| Crystal | Symmetry | Functional | Result |
|---|---|---|---|
| SrAl2Ge2 | P-3m1 | DFT-r2SCAN | volume of the unit cell 115.2 Å³; number of formula units Z 1 |
| hexagonal Al1 Ga1 In2 Se6 | P-6m2 | TPSS | cell volume V 250.6 Å³; number of atoms in the cell 10; volume per atom 25.06 Å³ |
| NiCO3 | R-3c | PBEsol, at 300 K with vibrations, on the crystal relaxed again in that | cell volume (hexagonal axes) 266.1 Å³; number of atoms in the cell 30 |
| tetragonal BaTiO3 | - | DFT-PBEsol | unit cell volume 63.30 Å³; number of formula units Z 1; volume per atom 12.66 Å³ |
| tetragonal Ag1 Al2 Ni1 Ru1 | I4mm | DFT-PBE | cell volume 143.0 Å³; number of atoms in the cell 10; volume per atom 14.30 Å³ |
| orthorhombic Ba4 Nb12 O19 | Pmmm | DFT-r2SCAN | cell volume 938.0 Å³; number of formula units Z 2 |
| tetragonal Al2 Pt2 Sr1 | I4/mmm | DFT-r2SCAN | cell volume (Z = 2) 202.6 Å³ |
| ZrTaSe4 | P-3m1 | r2SCAN+D3(BJ) | cell volume 141.9 Å³; number of atoms in the cell 6 |
| trigonal Ca1 O6 Ta2 | P-3 | DFT-r2SCAN | cell volume 119.6 Å³; number of formula units Z 1; volume per atom 13.29 Å³ |
| thortveitite (Sc2Si2O7) | - | DFT-PBEsol | volume of the unit cell (22 atoms) 253.0 Å³; volume per atom 11.50 Å³ |
| hexagonal Cu2 Ni3 Sc1 | P6/mmm | DFT-r2SCAN | conventional cell volume (6 atoms) 77.28 Å³; volume per atom 12.88 Å³ |
| monoclinic Ga2 O7 Si2 | C2/m | MACE-MPA-0 (machine-learned potential) | unit cell volume 236.5 Å³; number of atoms in the cell 22 |